r2SCAN predicts that L12 TiPd₃ in No. 221 has a Fermi-surface average of vF of 2.680 10⁵ m/s, a direction-averaged Drude plasma frequency of 2.677 eV and a direction-averaged ρλ of 31.20 10⁻¹⁶ Ω m². r2SCAN predicts that TiP in P63/mmc (remark: doubtful) has a Fermi-surface average of vF of 3.554 10⁵ m/s.